Calculated properties

formula	symmetry	system	method	remark	result
orthorhombic Au6Ga3Nb2Ta	Cmmm	-	r2SCAN+SOC	-	DOS near EF (about ±0.4 eV) 0.480 states/eV per atom; mixing energy relative to NbAu2Ga and TaAu2Ga in the P4/mmm structure -0.574 meV/atom
hexagonal Al3CoMg2	P63/mmc	-	HSE06 hybrid DFT	-	DOS near EF (about ±0.4 eV) 0.368 states/eV per atom
SrLaAgZn	Pm	Pm order with 75% unlike pairs	HSE06 hybrid DFT	-	DOS near EF (about ±0.4 eV) 0.697 states/eV per atom
orthorhombic Al4Co5Ti3	Pmm2	(010) biaxial strain, ε = +1.5%	r2SCAN meta-GGA	doubtful	DOS near EF (about ±0.4 eV) 0.565 states/eV per atom; spin polarization P close to the Fermi level -2.12 %; highest spin magnetic moment among all atomic sites 1.131 μ_B
monoclinic Al5CoIrTa	P2	Pmm2 ordering	DFT (PBEsol)	-	DOS near EF (about ±0.4 eV) 0.484 states/eV per atom
monoclinic CuSe3SnSr	P21/m	-	r2SCAN meta-GGA	doubtful: the average over energy may be far from the value at the Fermi level itself, and can even change the other way	DOS near EF (about ±0.4 eV) 0.439 states/eV per atom
triclinic IrTe2	P-1	Sb_{Te} (site 3 of 5), substitution level 1/30	r2SCAN+SOC	-	DOS near EF (about ±0.4 eV) 0.397 states/eV per atom
W3AlN4	Fmm2	-	DFT (PBEsol)	-	DOS near EF (about ±0.4 eV) 0.328 states/eV per atom